Calculated properties

Within r²SCAN shifted to the HSE06 gap, Li3B7O12 [P-1] is found to have a refractive index at 589 nm (at 36° from c) of 1.54, a refractive index at 589 nm (at 52° from b) of 1.57 and a refractive index at 589 nm (at 35° from a) of 1.59. KNaSeO<sub>3</sub> [P-3m1, no. 164] was studied in r²SCAN shifted to the HSE06 gap, where its refractive index at 589 nm (across c) equals 1.75 and its refractive index at 589 nm (along c) equals 1.62. Within r²SCAN shifted to the HSE06 gap, Fr2Na3H5 [C2/m] is found to have a refractive index at 589 nm (at 14° from c) of 1.76, a refractive index at 589 nm (along b) of 1.77 and a refractive index at 589 nm (at 13° from a) of 1.79. Within r²SCAN shifted to the HSE06 gap, CsTlGeO<sub>4</sub> [P2<sub>1</sub>/m, no. 11] is found to have a refractive index at 589 nm (at 31° from c) of 1.88, a refractive index at 589 nm (along b) of 1.94 and a refractive index at 589 nm (at 12° from a) of 2.01.